Simulation summary

CHGNet 0.3.0 (machine-learned potential) predicts that VTiLa2O6 (P4/mmm) has a volume of the unit cell of 124.6 Å³ and a number of atoms in the cell of 10.

MACE-MPA-0 (machine-learned potential) gives Ti2HfN3 (P-3m1) a volume of the unit cell (6 atoms) of 61.94 Å³ and a volume per atom of 10.32 Å³.

LDA predicts that tetragonal yttrium disilicide has a conventional cell volume (Z = 4) of 217.8 Å³ and a volume per atom of 18.15 Å³.

r2SCANh gives TiBeN2 (P3m1) a cell volume (Z = 1) of 35.16 Å³.

optB88-vdW gives SnGeN2 (Ima2) a cell volume of 236.3 Å³ and a number of formula units Z of 4.

MACE-MPA-0 (machine-learned potential) gives wurtzite BeS (P63mc) a volume of the unit cell of 58.72 Å³ and a number of atoms in the cell of 4.

HSE06 gives ZnRu3V2 (P4/mmm) a unit cell volume (Z = 1) of 79.61 Å³.

r²SCAN gives Hg2Rb3F7 (I4/mmm) a cell volume V (Z = 2) of 472.3 Å³ and a volume per atom of 19.68 Å³.

PBEsol gives fluorite-type terbium dihydride (remark: not the ground state) a cell volume of 139.0 Å³ and a number of atoms in the cell of 12.

HSE06 gives AuRb2Cs3SbAs (R3m) a volume of the conventional unit cell (hexagonal axes, Z = 3) of 993.9 Å³.

r2SCAN+D3(BJ) gives gray As (R-3m) a volume of the conventional unit cell (hexagonal axes, 6 atoms) of 130.0 Å³.

r²SCAN gives KNaAg2N2O6F2 (Imm2) a unit cell volume (28 atoms) of 389.8 Å³.